First-principles data

monoclinic ordered Ta0.25Nb0.75P (space group Cm, no. 8)
functional: PBEsol
volume of the conventional unit cell (16 atoms): 248.5 Å³

MgB2 (space group Cmmm)
functional: optB88-vdW
unit cell volume (6 atoms): 58.41 Å³
volume per atom: 9.735 Å³